Q: What does DFT-r2SCAN give for RhPt3In2 [Pmc21]?
A: The distance to the convex hull is 66 meV/atom, the cohesion energy is 4.97 eV/atom, the density of states at the Fermi level is 0.58 per eV per atom, the Sommerfeld parameter γ from the bare DOS at E_F is 8.16 mJ/(mol K²), the theoretical density is 15.45 g/cm^3 and the formation enthalpy with spin-orbit coupling is -0.392 eV/atom.

Task: estimate the DFT-r2SCAN result for La2Ni3RuSi4 [P-4m2].
Answer: distance to the convex hull 5 meV/atom, cohesion energy 5.49 eV/atom, density of states at the Fermi level 0.41 per eV per atom, Sommerfeld parameter γ from the bare DOS at E_F 9.6 mJ/(mol K²) and theoretical density 6.77 g/cm^3